{"formula": "BeSiSb2", "sg": "I-42d", "xc": "r²SCAN", "cell volume (Z = 4) [Å³]": 395.0}
{"formula": "intermetallic NiAg3", "sg": "I4/mmm", "xc": "HISS", "cell volume [Å³]": 126.3, "number of formula units Z": 2}